Crystal, Symmetry, Functional, Reflectance at 450 nm [%], Reflectance at 550 nm [%], Reflectance at 633 nm [%], Reflectance at 650 nm [%]
hexagonal TmFe6Sn6, P6/mmm, DFT-r2SCAN, 48, 52, 53, 53
monoclinic PdAuZn4, C2/m, DFT-r2SCAN, 61, 73, 78, 79
cubic Tl2CdMoF6, Fm-3m, r2SCAN+U, 2, 8, 23, 25
tetragonal Ta2FeNi9, P4/mmm, DFT-r2SCAN, 62, 63, 62, 63
hexagonal Sc2NiAs2, P6_3mc, DFT-r2SCAN, 41, 44, 43, 44
tetragonal Ba2Zn4Ge3Bi, P-4m2, DFT-r2SCAN, 57, 52, 50, 49
tetragonal La2Cu3InAl4, P-4m2, DFT-r2SCAN, 55, 53, 51, 50
tetragonal Ti4FeIr, P4/mmm, DFT-r2SCAN, 57, 60, 60, 59
WPt9Ga2, P4/mmm, DFT-r2SCAN, 62, 63, 60, 60
La2MgNiBi, P4/mmm, r2SCAN+rVV10, 51, 51, 49, 48
orthorhombic Rh3Zn, Cmmm, DFT-r2SCAN, 67, 75, 78, 79
hexagonal ZrAsH, P-6m2, DFT-r2SCAN, 49, 52, 47, 46